- Na2InSbI6 [R3]: MACE-MPA-0 (machine-learned potential) volume of the conventional unit cell (hexagonal axes, Z = 3) 1292 Å³
- YbAcBe2Si2 [P63/mmc]: r2SCAN meta-GGA volume of the conventional unit cell (12 atoms) 238.4 Å³, volume per atom 19.87 Å³
- trigonal Nb5MoC3As3 [P3m1]: GGA-PBE volume of the conventional unit cell (Z = 1) 171.0 Å³, volume per atom 14.25 Å³
- Ga7PSb6 [I-4m2]: MACE-MPA-0 (machine-learned potential) volume of the conventional unit cell 794.8 Å³, number of atoms in the cell 28
- KCoO2 [P4/nmm]: r2SCAN+U volume of the conventional unit cell 114.2 Å³, number of formula units Z 2
- minium (lead tetroxide): GGA-PBEsol volume of the conventional unit cell 522.5 Å³, number of formula units Z 4
- Ti3Mn2Ag [P4/mmm]: r2SCAN meta-GGA volume of the conventional unit cell (6 atoms) 86.76 Å³
- triclinic Hg8Zn3NiSe12 [P1]: r2SCAN+rVV10 volume of the conventional unit cell 631.4 Å³, number of formula units Z 1
- trigonal CdGeN2 (cadmium germanium nitride) [P3m1]: PET-MAD-S 1.6 (machine-learned potential) volume of the conventional unit cell 54.22 Å³, number of formula units Z 1
- NbN [P63mc]: MACE-MPA-0 (machine-learned potential) volume of the conventional unit cell (Z = 2) 51.84 Å³, volume per atom 12.96 Å³
- YPtP [P-6m2]: r2SCAN meta-GGA volume of the conventional unit cell (3 atoms) 57.09 Å³
- Cd3Zn2Se4Te [Cm]: Stillinger-Weber (force field) volume of the conventional unit cell (20 atoms) 535.2 Å³
- orthorhombic Mg2Zn3O5 [Imm2]: r2SCAN meta-GGA volume of the conventional unit cell 236.5 Å³, number of atoms in the cell 20
- orthorhombic Sr2Tc3O8 [Cmmm]: HSE06 hybrid DFT volume of the conventional unit cell 311.5 Å³, number of formula units Z 2
- LiLaSe2 [R-3m]: r2SCAN meta-GGA volume of the conventional unit cell (hexagonal axes, 12 atoms) 312.0 Å³, volume per atom 26.00 Å³
- delta-titanium(III) nitride: MEAM (force field) volume of the conventional unit cell (Z = 4) 76.87 Å³
- cubic HfIrPdIn [F-43m]: DFT-LDA volume of the conventional unit cell (Z = 4) 265.4 Å³
- Ti4ZrV3C4 [R3m]: PET-OMAD-S (machine-learned potential) volume of the conventional unit cell (hexagonal axes) 452.1 Å³, number of atoms in the cell 36
- rhombohedral ScBi2AlO6 [R3]: MACE-MPA-0 (machine-learned potential) volume of the conventional unit cell (hexagonal axes) 403.6 Å³, number of atoms in the cell 30
- rhombohedral HfZr2Ti2N5 [R3m]: PET-OMAD-S (machine-learned potential) volume of the conventional unit cell (hexagonal axes) 321.7 Å³, number of formula units Z 3
- trigonal InSi6 [P-3m1]: r2SCAN meta-GGA volume of the conventional unit cell 1490 Å³, number of atoms in the cell 70
- Nb3Pd [Cmmm]: r2SCAN meta-GGA volume of the conventional unit cell 136.7 Å³, number of atoms in the cell 8
- trigonal Sr2CaBr6 [P321]: r2SCAN+rVV10 volume of the conventional unit cell (Z = 3) 958.0 Å³, volume per atom 35.48 Å³
- rhombohedral GeSbSe2Br [R3m]: r2SCAN+rVV10 volume of the conventional unit cell (hexagonal axes) 411.4 Å³, number of formula units Z 3, volume per atom 27.43 Å³